With DFT-r2SCAN, we obtain for Fe2O5Sr2 in Pbam a conventional cell volume (Z = 2) of 230.9 Å³.

Calculations on Fe4O5 in C2/m with r2SCAN+U yield a conventional cell volume (36 atoms) of 389.9 Å³.

With DFT-r2SCAN, we obtain for As4InTh5 in R-3m a conventional cell volume (hexagonal axes) of 849.3 Å³, a number of atoms in the cell of 30 and a volume per atom of 28.31 Å³.

With r2SCAN+rVV10, we obtain for Ba8PtHf7O24 in P-3m1 a conventional cell volume of 587.2 Å³, a number of formula units Z of 1 and a volume per atom of 14.68 Å³.

Calculations on AlBN2 in P-6m2 with DFT (LDA) yield a conventional cell volume of 47.75 Å³ and a number of atoms in the cell of 4.

Calculations on AsCu3S2Se2 in C2 with DFT-r2SCAN yield a conventional cell volume (16 atoms) of 315.4 Å³.

With vdW-DF, we obtain for Mo2N2TiV in Imm2 a conventional cell volume (12 atoms) of 143.6 Å³.

Calculations on Fe7Mo in Im-3m with MACE-MPA-0 (machine-learned potential) yield a conventional cell volume (Z = 2) of 194.9 Å³.